Computed values

r²SCAN+rVV10 predicts that Cs2SnSeS2 in C2/m, no. 12 has a cell volume V of 881.0 Å³ and a number of formula units Z of 4. r²SCAN+U+rVV10 gives MoBrCl2 in Cmcm a volume of the conventional unit cell (Z = 4) of 433.3 Å³ and a volume per atom of 27.08 Å³. PET-MAD-S 1.6+D3(BJ) (machine-learned potential) gives gamma-InSe a volume of the unit cell (hexagonal axes, 12 atoms) of 351.0 Å³ and a volume per atom of 29.25 Å³. PET-OMAD-S (machine-learned potential) gives Si4GeCSn2 in Cm a unit cell volume (16 atoms) of 330.1 Å³.